First-principles data

Mg2AuGa3 (Pmm2, No. 25) was studied in r²SCAN, where its resistivity × MFP, worst axis equals 18.9 ×10⁻¹⁶ Ω m².
Within r²SCAN, Ti3Pt4Si4 (Immm, No. 71) is found to have a resistivity × MFP, worst axis of 36.8 ×10⁻¹⁶ Ω m².
Y2AgGa3 (Cm, No. 8) was studied in r²SCAN, where its resistivity × MFP, worst axis equals 24.3 ×10⁻¹⁶ Ω m² and its current spin polarisation P equals 27 %.
Within r²SCAN, Y2Rh2Pd (P4/mbm, No. 127) is found to have a resistivity × MFP, worst axis of 31.1 ×10⁻¹⁶ Ω m².
YPtGeSi (Cmcm) was studied in r²SCAN, where its resistivity × MFP, worst axis equals 28.4 ×10⁻¹⁶ Ω m².
Within r²SCAN, ordered W0.5Mo0.5C (Pmm2, No. 25) is found to have a resistivity × MFP, worst axis of 25.1 ×10⁻¹⁶ Ω m².
Within r²SCAN, CaLa2Pd (Pnma, No. 62) is found to have a resistivity × MFP, worst axis of 43.4 ×10⁻¹⁶ Ω m² and a current spin polarisation P of -5 %.
Within r²SCAN, U2OsC2 (I4/mmm, No. 139) is found to have a resistivity × MFP, worst axis of 262 ×10⁻¹⁶ Ω m².
Within r²SCAN, NiCuAu (Cmcm, No. 63) is found to have a resistivity × MFP, worst axis of 9.66 ×10⁻¹⁶ Ω m² and a current spin polarisation P of 36 %.
Within r²SCAN, Ti5Mn4Ga (P4/mmm, No. 123) is found to have a resistivity × MFP, worst axis of 39.6 ×10⁻¹⁶ Ω m² and a current spin polarisation P of -19 %.
Within r²SCAN, Ni5Cu2Zn2 (P-1, No. 2) is found to have a resistivity × MFP, worst axis of 14.9 ×10⁻¹⁶ Ω m² and a current spin polarisation P of 53 %.
Within r²SCAN, Mg3ZnSn3 (Cmmm, No. 65) is found to have a resistivity × MFP, worst axis of 12.7 ×10⁻¹⁶ Ω m².